Simulation summary

According to r2SCAN+rVV10, Hg₃As₄O₁₂Cl₂ in P1̄ has a magnetic moment of 0.00 μB/formula unit. At the rev-vdW-DF2 level, SnHf₂B₂ in R3̄m shows a magnetic moment of 0.00 μB/formula unit. At the r2SCAN+U level, Au2AlCrO4 in R-3m shows a magnetic moment of 0.00 μB/formula unit. According to HSE03, CrPt2Ni in P4/mmm has a magnetic moment of 4.77 μB/formula unit. According to PBEsol+SOC, B2 CoZr in Pm3̄m (remark: not the ground state) has a magnetic moment of 0.64 μB/formula unit. At the DFT-r2SCAN level, FePt3Pd3 in Cm (remark: another spin order may be lower) shows a magnetic moment of 5.11 μB/formula unit. According to DFT-r2SCAN, BeNi₄Sc in P6/mmm has a magnetic moment of 0.00 μB/formula unit. At the DFT-HSE06 level, TlAsO₄ in I4̄ shows a magnetic moment of 0.00 μB/formula unit.